First-principles data

Co2NbWO8 (C2/m, No. 12) was studied in PBE+U, where its unit cell volume equals 623.5 Å³, its number of formula units Z equals 4 and its volume per atom equals 12.99 Å³. Within DFT-PBEsol, YTaN2O (P3_221, No. 154) is found to have a cell volume V (Z = 3) of 184.7 Å³. Within MACE-MPA-0 (machine-learned potential), HfZrGe2N4 (Pmm2) is found to have a cell volume (8 atoms) of 102.8 Å³. Within r2SCAN+rVV10, MnZr6I12 (R-3, No. 148) is found to have a cell volume (hexagonal axes, 57 atoms) of 1918 Å³.